First-principles data

Compound  Space group  System  Functional  Frequency at which the normalised accumulated lattice thermal conductivity reaches 50% [cm-1]  Frequency at which the normalised accumulated lattice thermal conductivity reaches 90% [cm-1]
Na2PtO3  Fddd  at 600 K  r²SCAN  65  164
Hf2TiNi2Pd2As4  Pm  at T = 300 K  r²SCAN  45  87
NiCo2SiO4  Cm  at 300 K  r2SCAN+U  65  147
Ga2AlCrO6  R3  at T = 300 K  r2SCAN+U  88  188
Mg(IO3)2  P21  at T = 600 K  r²SCAN  43  120
CuZnPtO4  Imma  at 600 K  r²SCAN  60  155
BaAl2Se2S2  Cccm  at T = 300 K  r2SCAN+rVV10  42  157
SrCaMgAsP  Cmc21  at T = 600 K  r2SCAN+rVV10  50  158
MgZnSnSe4  I-4  at T = 600 K  r2SCAN+rVV10  34  70
Na2BeGeO4  P21/c  at T = 300 K  r²SCAN  65  186
omega-Zr  P6/mmm  at 300 K  r²SCAN  114  155
Sr2InGaO5  Cmc21  at T = 300 K  r²SCAN  65  184